Calculations on Sr2Zn4AlSn3 [P-4m2] with r²SCAN yield a Sr-site Vzz of 2.15 ×10²¹ V/m², an EFG asymmetry parameter η at the Sr site of 0.53, an abs(CQ) for Sr of 15.8 MHz, a highest NQR transition frequency for Sr of 2.58 MHz, an Al-site Vzz of -2.92 ×10²¹ V/m² and an EFG asymmetry parameter η at the Al site of 0.00.

Calculations on the (001) surface of SrAl2O4 (strontium aluminum oxide) [C2] (top layer O, then Al, from the bulk band edges) with HSE06 yield a VBM depth below vacuum of 8.4 eV.

With r²SCAN, we obtain for the (101) surface of Zr-Cr compound ZrCr2 [I4_1/amd] a work function Φ of 3.1 eV.

With r²SCAN, we obtain for the (011) surface of Sc-V-Pt-Sn compound ScVPt2Sn2 [Pmn2_1] (top layer ScPt0.5 (out of ScPtSn), then Sn) a work function Φ of 3.2 eV.

Calculations on the Ca-Ni-Rh-Ga compound Ca2NiRh3Ga4 [P-4m2] with r²SCAN yield a Ca-site Vzz of 0.92 ×10²¹ V/m², an EFG asymmetry parameter η at the Ca site of 0.39, an abs(CQ) for Ca of 0.904 MHz, a highest NQR transition frequency for Ca of 0.191 MHz, a Ni-site Vzz of 1.33 ×10²¹ V/m² and an EFG asymmetry parameter η at the Ni site of 0.00.

With PET-OMat-S (machine-learned potential), we obtain for the Pd-Ag-Zn-Al compound PdAgZnAl [F-43m] a bulk modulus of 120 GPa.

Calculations on the Hf-Pd compound Hf3Pd4 [R-3] with r²SCAN yield a bulk modulus of 170 GPa.

Calculations on MnP-type ZrTe with r²SCAN yield an elastic stiffness C44 of 48.7 GPa, an elastic stiffness C55 of 64.0 GPa and an elastic stiffness C66 of 87.1 GPa.

Calculations on HfZrSe2Te2 [P-3m1] with HSE06+D3(BJ) yield a mean density of states in a window of roughly ±0.4 eV centred on EF of 0.087 states/eV per atom.

Calculations on C5H6CoO4 [P2/c] with r²SCAN+rVV10 yield an E_form of -0.6 eV per atom.

With r²SCAN, we obtain for the Mg-Au-In compound MgAu2In2 [Pmmn] a resistivity–mean free path product along the worst axis of 22.4 ×10⁻¹⁶ Ω m².

Calculations on RbMgPdF6 [Imma] with r²SCAN yield an energy separation to the next valence band of the same spin of 1.09 eV.